First-principles data

[DFT-r2SCAN] YScPtAg in P4mm: conventional cell volume = 82.32 Å³, number of formula units Z = 1, volume per atom = 20.58 Å³
[DFT-PBE] β-Sn in I41/amd: cell volume = 113.4 Å³, number of atoms in the cell = 4
[PET-MAD-S 1.6 (machine-learned potential)] Cd4S3Se in Pm: unit cell volume = 418.7 Å³, number of formula units Z = 2, volume per atom = 26.17 Å³
[DFT-r2SCAN] P2O5 in Fdd2: cell volume (Z = 8) = 698.9 Å³, volume per atom = 12.48 Å³
[DFT-HSE06] rhombohedral LaGaO3: unit cell volume (hexagonal axes, 30 atoms) = 352.5 Å³
[r²SCAN+rVV10] CdTe3 in I4/mcm: volume of the conventional unit cell (16 atoms) = 499.8 Å³
[DFT-r2SCAN] B1 AlP: conventional cell volume = 128.0 Å³, number of atoms in the cell = 8, volume per atom = 16.00 Å³
[r²SCAN+rVV10] Sn3GeTe4 in R3m: volume of the conventional unit cell (hexagonal axes) = 1479 Å³, number of formula units Z = 6
[DFT-r2SCAN] Ca3CdF8 in Pm-3m: unit cell volume (12 atoms) = 161.0 Å³
[DFT-PBEsol] WCo5Pt6 in Cmmm: volume of the conventional unit cell (24 atoms) = 318.1 Å³
[DFT-r2SCAN] ordered RuSe0.5S1.5 in P2_1: cell volume (12 atoms) = 187.3 Å³, volume per atom = 15.61 Å³
[SevenNet-0 (machine-learned potential)] Ba2HgAuAs2 in P-6m2: cell volume V = 179.4 Å³, number of atoms in the cell = 6
[DFT-HSE06] PtAs2 in Pa-3: volume of the conventional unit cell = 213.8 Å³, number of formula units Z = 4
[DFT-r2SCAN] Ba2VMoO6 in Fm-3m: cell volume = 518.0 Å³, number of formula units Z = 4
[r²SCAN+rVV10] YAgS2 in I41md: volume of the unit cell (Z = 4) = 346.1 Å³
[DFT-r2SCAN] Y2O3 in R-3c: volume of the conventional unit cell (hexagonal axes, 30 atoms) = 436.8 Å³, volume per atom = 14.56 Å³
[DFT-PBE] SnSi5Ge6 in C2: cell volume (24 atoms) = 558.6 Å³
[DFT-PBEsol] Zr2CuHg in P4/mmm: volume of the unit cell (4 atoms) = 74.13 Å³
[MACE-MPA-0 (machine-learned potential)] Fe3Sn in P63/mmc: unit cell volume = 113.4 Å³, number of formula units Z = 2
[MACE-MPA-0 (machine-learned potential)] Ta5TiC6 in Cmmm: unit-cell volume (24 atoms) = 264.1 Å³, volume per atom = 11.00 Å³
[PET-OMAD-S (machine-learned potential)] Ga2Al2Sb3As in Pm: unit cell volume = 217.5 Å³, number of formula units Z = 1
[DFT-HSE06] Nb3Ni2Si3Ge in Cm: unit cell volume = 253.0 Å³, number of formula units Z = 2
[rVV10] Hf3TiSe5Te3 in P3m1: unit cell volume = 323.8 Å³, number of formula units Z = 1
[MS2] IrS2 in Pnma: volume of the unit cell = 400.1 Å³, number of formula units Z = 8
[r²SCAN+rVV10] ZrTiSi2 in Amm2: cell volume = 129.8 Å³, number of atoms in the cell = 8
[PET-MAD-S 1.6 (machine-learned potential)] Ba2GeO4 in I4/mmm: volume of the unit cell = 208.2 Å³, number of formula units Z = 2
[DFT (LDA)] CuPt-ordered Ga0.5Al0.5As: unit cell volume (hexagonal axes, 12 atoms) = 268.3 Å³
[r²SCAN+U] YCrSnO6 in Cc: cell volume V (36 atoms) = 442.4 Å³
[DFT-HSE06] CsInBiH in P3m1: unit-cell volume = 135.4 Å³, number of formula units Z = 1
[DFT-r2SCAN] MgRuZn4 in Immm: volume of the conventional unit cell = 170.4 Å³, number of atoms in the cell = 12
[optB88-vdW] Pb5S2I6 in C2/m: conventional cell volume = 951.9 Å³, number of atoms in the cell = 26
[DFT-PBEsol] PtCoPd in Imm2: unit cell volume = 81.20 Å³, number of formula units Z = 2, volume per atom = 13.53 Å³